Calculated properties

## K2NiF4-type Ca2GeO4 (I4/mmm)
r2SCAN with HSE06 band edges results
p-type pinning level above the valence band edge: 0.93 eV
n-type pinning energy below the conduction band minimum: 1.10 eV

## CuAu-ordered CuInS2 (P-4m2)
r2SCAN with HSE06 band edges results
p-type pinning level above the valence band edge: -0.15 eV
n-type pinning energy below the conduction band minimum: -0.30 eV

## F$_6$SnZr (P2/c)
r2SCAN+rVV10 with HSE06 band edges results
p-type pinning level above the valence band edge: 1.39 eV
n-type pinning energy below the conduction band minimum: 1.78 eV

## wurtz-stannite Ag$_2$CdS$_4$Si
r2SCAN with HSE06 band edges results
p-type pinning level above the valence band edge: 0.16 eV
n-type pinning energy below the conduction band minimum: 0.87 eV

## Mg$_2$Mo$_3$O$_8$ (P6$_3$mc)
r2SCAN with HSE06 band edges results
remark: only lower bounds
p-type pinning level above the valence band edge: 0.55 eV
n-type pinning energy below the conduction band minimum: -0.31 eV